Q: What does r2SCAN+rVV10 give for defect chalcopyrite HgIn<sub>2</sub>Te<sub>4</sub>?
A: The constant-volume heat capacity at 50 K is 95.9 J/(mol K), the constant-volume heat capacity at 100 K is 143.5 J/(mol K), the constant-volume heat capacity at 200 K is 165.2 J/(mol K), the constant-volume heat capacity at 298 K is 170.1 J/(mol K), the constant-volume heat capacity at 600 K is 173.6 J/(mol K) and the constant-volume heat capacity at 1000 K is 174.3 J/(mol K).

Q: What does r2SCAN give for D88 pentatitanium trisilicide (Ti5Si3)?
A: The constant-volume heat capacity at 50 K is 16.8 J/(mol K), the constant-volume heat capacity at 100 K is 74.4 J/(mol K), the constant-volume heat capacity at 200 K is 146.4 J/(mol K), the constant-volume heat capacity at 298 K is 172.0 J/(mol K), the constant-volume heat capacity at 600 K is 192.0 J/(mol K) and the constant-volume heat capacity at 1000 K is 196.8 J/(mol K).
Experimentally, it has a heat capacity of 187 J/(mol K) (298.15 K).

Q: What does PBEsol+DMFT give for Nb<sub>2</sub>VS<sub>6</sub> (Cm, no. 8)?
A: The electronic specific-heat coefficient γ is 34.173 mJ/(mol K²).

Task: estimate the r2SCAN+rVV10 result for CrTeI (Pmmn, no. 59).
Answer: E above hull 15 meV/atom, energy of cohesion 3.10 eV atom⁻¹, electronic DOS g(E<sub>F</sub>) 0.15 per eV per atom, band value of the electronic specific heat coefficient 1.08 mJ/(mol K²), theoretical density 5.64 g cm⁻³ and formation energy per atom including spin-orbit coupling -0.521 eV atom⁻¹

Task: estimate the r2SCAN result for Ru<sub>5</sub>GaAl<sub>4</sub> (P4/mmm, no. 123).
Answer: E above hull 2 meV/atom, energy of cohesion 5.51 eV atom⁻¹, electronic DOS g(E<sub>F</sub>) 0.78 per eV per atom, band value of the electronic specific heat coefficient 18.4 mJ/(mol K²) and theoretical density 8.52 g cm⁻³

Task: estimate the r2SCAN, harmonic, at constant volume result for CaCu<sub>2</sub>Al<sub>3</sub> (P6/mmm, no. 191).
Answer: C<sub>V</sub>(298 K) from r2SCAN harmonic phonons 136.8 J/(mol K)

Q: What does r2SCAN give for LaCu<sub>2</sub>As<sub>2</sub>O<sub>4</sub>Se<sub>2</sub> (C2/m, no. 12)?
A: The E above hull is 87 meV/atom, the energy of cohesion is 4.50 eV atom⁻¹, the electronic DOS g(E<sub>F</sub>) is 0.24 per eV per atom, the band value of the electronic specific heat coefficient is 6.2 mJ/(mol K²) and the theoretical density is 5.38 g cm⁻³.

Task: estimate the r2SCAN+rVV10 result for amorphous Ag15Ge9Te56S20 (remark: a learned potential made the glass).
Answer: phonon contribution to the entropy at 300 K 5.50 k_B per atom and zero-point energy (ZPE) 22.8 meV/atom

Task: estimate the r2SCAN result for PbBi<sub>2</sub>NpO<sub>8</sub> (Cmmm, no. 65).
Answer: E above hull 149 meV/atom, energy of cohesion 4.55 eV atom⁻¹, electronic DOS g(E<sub>F</sub>) 0.26 per eV per atom, band value of the electronic specific heat coefficient 7.4 mJ/(mol K²), theoretical density 8.53 g cm⁻³ and formation energy per atom including spin-orbit coupling -1.605 eV atom⁻¹

Task: estimate the r2SCAN+U result for beta-cobalt(II) sulfate (CoSO4).
Answer: 50 K vibrational entropy 6.0 J/(mol K), 100 K vibrational entropy 25.2 J/(mol K), 200 K vibrational entropy 66.6 J/(mol K), 298 K vibrational entropy 100.8 J/(mol K), 600 K vibrational entropy 180.6 J/(mol K) and 1000 K vibrational entropy 249.6 J/(mol K)
Measurements on CoSO4 (phase not stated) find a standard entropy of 118 J/(mol K) (298 K).

Q: What does r2SCAN+rVV10 give for orthorhombic Rb2ReS4 (Pnma)?
A: The E above hull is 11 meV/atom, the energy of cohesion is 4.08 eV atom⁻¹, the electronic DOS g(E<sub>F</sub>) is 0.43 per eV per atom, the band value of the electronic specific heat coefficient is 7.07 mJ/(mol K²), the theoretical density is 3.98 g cm⁻³ and the formation energy per atom including spin-orbit coupling is -0.937 eV atom⁻¹.

Q: What does PBEsol+DMFT give for Co<sub>2</sub>GaAl (P4/mmm, no. 123)?
A: The electronic specific-heat coefficient γ is 5.832 mJ/(mol K²).

Q: What does r2SCAN, harmonic, at constant volume give for pyrite-type MgSe<sub>2</sub>?
A: The C<sub>V</sub>(298 K) from r2SCAN harmonic phonons is 70.2 J/(mol K).

Task: estimate the PBEsol+DMFT result for RhNi<sub>3</sub>Se<sub>8</sub> (P-3m1, no. 164).
Answer: electronic specific-heat coefficient γ 11.16 mJ/(mol K²)

Q: What does r2SCAN give for Zr<sub>2</sub>FeRh (P4/mmm, no. 123)?
A: The E above hull is 45 meV/atom, the energy of cohesion is 5.84 eV atom⁻¹, the electronic DOS g(E<sub>F</sub>) is 0.56 per eV per atom, the band value of the electronic specific heat coefficient is 5.32 mJ/(mol K²) and the theoretical density is 8.32 g cm⁻³.

Task: estimate the r2SCAN result for Sr<sub>2</sub>Pd<sub>3</sub>Sb<sub>2</sub>As (Immm, no. 71).
Answer: E above hull 1 meV/atom, energy of cohesion 3.90 eV atom⁻¹, electronic DOS g(E<sub>F</sub>) 0.29 per eV per atom, band value of the electronic specific heat coefficient 5.52 mJ/(mol K²), theoretical density 7.13 g cm⁻³ and formation energy per atom including spin-orbit coupling -0.917 eV atom⁻¹